Q: What does HSE06 hybrid DFT give for BaSrAuAg (F-43m)?
A: The electronic DOS in a window of about ±0.2 eV centered on the Fermi energy is 0.682 states/eV per atom, the mean Fermi velocity ⟨vF⟩ is 5.543 10⁵ m/s, the Hill shear modulus is 13.72 GPa, the VRH-averaged elastic modulus E is 35.56 GPa, the C11 is 48.92 GPa and the C12 is 19.01 GPa.

Task: estimate the WC result for tetragonal CdCo2P2 (I4/mmm).
Answer: electronic DOS in a window of about ±0.2 eV centered on the Fermi energy 0.623 states/eV per atom

Q: What does AM05 give for trigonal Mo3Co2NiSi3 (P3m1) (-1% axial strain in the [1-100] direction)?
A: The electronic DOS in a window of about ±0.2 eV centered on the Fermi energy is 0.621 states/eV per atom.

Q: What does DFT (PBEsol) give for CuNi2In2 (P-3m1)?
A: The electronic DOS in a window of about ±0.2 eV centered on the Fermi energy is 0.577 states/eV per atom.

Q: What does HSE06 hybrid DFT give for FeCo3Au3 (Cm) (+1.5% uniaxial strain along [100]) (remark: doubtful: the cells may be in different spin or electronic states, so their differences needn't come from the stated change)?
A: The electronic DOS in a window of about ±0.2 eV centered on the Fermi energy is 0.277 states/eV per atom, the DOS spin polarization near EF is -25.75 % and the largest local spin magnetic moment μ_spin is 3.384 Bohr magnetons.

Task: estimate the r2SCAN meta-GGA result for rhombohedral EuNiCu2 (R3m).
Answer: electronic DOS in a window of about ±0.2 eV centered on the Fermi energy 1.845 states/eV per atom, mean Fermi velocity ⟨vF⟩ 1.343 10⁵ m/s, DOS spin polarization near EF 77.59 % and largest local spin magnetic moment μ_spin 6.494 Bohr magnetons

Task: estimate the BLYP result for Rb2PdAuF6 (Fm-3m) (remark: doubtful: a missing or small moment may come from starting with too little spin, or none).
Answer: electronic DOS in a window of about ±0.2 eV centered on the Fermi energy 0.305 states/eV per atom

Q: What does r2SCAN meta-GGA give for Pd3AgCu2 (P-3m1) (+1.2% shear strain between [11-20] and [0001])?
A: The electronic DOS in a window of about ±0.2 eV centered on the Fermi energy is 0.445 states/eV per atom, the E(ε) − E(0) is 0.275 meV/atom and the σ_shear is 0.535 GPa.

Q: What does DFT-LDA give for the (100) surface plane of tetragonal WCo2Pt (I-4m2) (film 5.5 angstroms in thickness)?
A: The electronic DOS in a window of about ±0.2 eV centered on the Fermi energy is 1.645 states/eV per atom, the DOS spin polarization near EF is -37.98 % and the largest local spin magnetic moment μ_spin is 1.421 Bohr magnetons.

Q: What does r²SCAN+rVV10 give for gray tin (Sn) (under biaxial strain of +1.2% in the (001) plane)?
A: The electronic DOS in a window of about ±0.2 eV centered on the Fermi energy is 0.034 states/eV per atom, the E(ε) − E(0) is 1.951 meV/atom and the mean in-plane stress (negative in compression) is 0.789 GPa.

Q: What does MS1 give for tetragonal Ag2PSe4 (I-42m)?
A: The electronic DOS in a window of about ±0.2 eV centered on the Fermi energy is 0.542 states/eV per atom.

Task: estimate the DFT-LDA result for CrB-type CaSi (Cmcm) (-3% uniaxial strain along [100]).
Answer: electronic DOS in a window of about ±0.2 eV centered on the Fermi energy 0.485 states/eV per atom, mean Fermi velocity ⟨vF⟩ 3.963 10⁵ m/s, E(ε) − E(0) 5.617 meV/atom and uniaxial tensile stress (negative in compression) -2.683 GPa

Q: What does r2SCAN meta-GGA give for tetragonal La4Ga2O (I4/mmm)?
A: The electronic DOS in a window of about ±0.2 eV centered on the Fermi energy is 0.615 states/eV per atom.

Task: estimate the r2SCAN meta-GGA result for trigonal Mg6Ir2Au (P-3m1).
Answer: electronic DOS in a window of about ±0.2 eV centered on the Fermi energy 0.386 states/eV per atom

Task: estimate the r²SCAN+rVV10 result for orthorhombic V2B3 (Cmcm) (+2% axial strain in the [100] direction).
Answer: electronic DOS in a window of about ±0.2 eV centered on the Fermi energy 0.389 states/eV per atom, E(ε) − E(0) 4.716 meV/atom and uniaxial tensile stress (negative in compression) 9.011 GPa

Task: estimate the LDA+U+SOC result for Sc3GaO (Pm-3m) (on the lattice of Sc3FeO).
Answer: electronic DOS in a window of about ±0.2 eV centered on the Fermi energy 0.611 states/eV per atom

Q: What does GAM give for orthorhombic CoCuAl2 (Imm2) (remark: doubtful: it relaxed to a cell whose proportions differ from the given one's by over 8%)?
A: The electronic DOS in a window of about ±0.2 eV centered on the Fermi energy is 0.435 states/eV per atom, the mean Fermi velocity ⟨vF⟩ is 3.690 10⁵ m/s, the direction-averaged ωp is 4.153 eV and the bulk resistivity × MFP, directional mean is 13.84 10⁻¹⁶ Ω m².

Task: estimate the DFT (PBEsol) result for tetragonal Y3Cd2Ag (P4/mmm).
Answer: electronic DOS in a window of about ±0.2 eV centered on the Fermi energy 1.002 states/eV per atom, Hill shear modulus 28.69 GPa, VRH-averaged elastic modulus E 75.35 GPa, C11 91.07 GPa, C12 53.96 GPa and C13 56.86 GPa

Q: What does MS-B86bl give for tetragonal YZr2N3 (I4/mmm) (under biaxial strain of -0.5% in the (001) plane)?
A: The electronic DOS in a window of about ±0.2 eV centered on the Fermi energy is 0.259 states/eV per atom, the E(ε) − E(0) is 1.232 meV/atom and the mean in-plane stress (negative in compression) is -2.619 GPa.

Q: What does r2SCAN meta-GGA give for tetragonal BaGa4 (I4/mmm)?
A: The electronic DOS in a window of about ±0.2 eV centered on the Fermi energy is 0.241 states/eV per atom, the direction-averaged ωp is 4.697 eV, the in-plane Drude plasma frequency is 5.178 eV, the c-axis unscreened plasma energy is 3.543 eV, the bulk resistivity × MFP, directional mean is 20.30 10⁻¹⁶ Ω m² and the basal-plane resistivity scaling figure of merit (ρ0λ) is 17.23 10⁻¹⁶ Ω m².

Task: estimate the r²SCAN+SOC result for orthorhombic Y2Si3Al3 (Pmmm) (constrained to the Y2Ga3Al3 lattice).
Answer: electronic DOS in a window of about ±0.2 eV centered on the Fermi energy 0.429 states/eV per atom

Q: What does HSE03 give for LaCoIn6 (P4/mmm)?
A: The electronic DOS in a window of about ±0.2 eV centered on the Fermi energy is 0.344 states/eV per atom, the Hill shear modulus is 28.07 GPa, the VRH-averaged elastic modulus E is 73.56 GPa, the C11 is 97.15 GPa, the C12 is 54.08 GPa and the C13 is 47.21 GPa.

Q: What does r2SCAN meta-GGA give for tetragonal Nb2Ni2In (P4/mbm)?
A: The electronic DOS in a window of about ±0.2 eV centered on the Fermi energy is 0.771 states/eV per atom.

Q: What does r2SCAN meta-GGA give for rhombohedral In2Se3 (R-3m) (pressurized to 2 GPa) (remark: doubtful)?
A: The electronic DOS in a window of about ±0.2 eV centered on the Fermi energy is 0.842 states/eV per atom.